DFT results

Within GGA-PBEsol, beta-As2Mg3 is found to have a unit cell volume of 105.1 Å³ and a number of formula units Z of 1. Ni31Si12 in P321 was studied in LAK, where its unit cell volume (43 atoms) equals 476.0 Å³ and its volume per atom equals 11.07 Å³. CH3NH3InI3 in Pm was studied in r2SCAN+rVV10, where its unit cell volume equals 226.6 Å³, its number of formula units Z equals 1 and its volume per atom equals 18.88 Å³. BrClCsLiO8 in R3m was studied in GGA-PBEsol, where its unit cell volume (hexagonal axes) equals 559.8 Å³ and its number of atoms in the cell equals 36. Within TM, C2CaO6Sn in R-3 is found to have a unit cell volume (hexagonal axes) of 393.0 Å³ and a number of formula units Z of 3. Within r²SCAN, the Ti-Mo compound TiMo in Cmmm is found to have a unit cell volume (Z = 2) of 63.24 Å³. Within r2SCAN+rVV10, Ba2SiTe4 in P2_1/m is found to have a unit cell volume (Z = 2) of 519.1 Å³. the thallium gold niobium oxide Tl2AuNbO4 in C2/m was studied in r2SCAN+rVV10, where its unit cell volume equals 720.3 Å³ and its number of atoms in the cell equals 32. the Li-Cd-Bi compound LiCdBi in Pnma was studied in r2SCAN+D4, where its unit cell volume equals 304.1 Å³, its number of formula units Z equals 4 and its volume per atom equals 25.34 Å³. Within r²SCAN, the lead magnesium selenide Pb6MgSe7 in I4/mmm is found to have a unit cell volume of 798.8 Å³, a number of atoms in the cell of 28 and a volume per atom of 28.53 Å³. Within SevenNet-l3i5 (machine-learned potential), cubic perovskite BaMoO3 in Pm-3m is found to have a unit cell volume (Z = 1) of 71.64 Å³ and a volume per atom of 14.33 Å³. Within r2SCAN+rVV10, the sodium thallium cadmium telluride NaTlCd2Te4 in I-42m is found to have a unit cell volume of 586.6 Å³ and a number of atoms in the cell of 16. Within MS2, ordered BaS0.5Te0.5 in R-3m is found to have a unit cell volume (hexagonal axes, 12 atoms) of 452.8 Å³. Within MACE-MPA-0 (machine-learned potential), tetragonal OPd in P4_2/mmc is found to have a unit cell volume (Z = 2) of 51.91 Å³ and a volume per atom of 12.98 Å³. Within r2SCAN+D3(BJ), the Mg-Cu compound MgCu3 in I4/mmm is found to have a unit cell volume of 100.6 Å³ and a number of atoms in the cell of 8. Within r²SCAN, the rubidium niobium oxide Rb3NbO4 in I4/mmm is found to have a unit cell volume (Z = 2) of 294.8 Å³.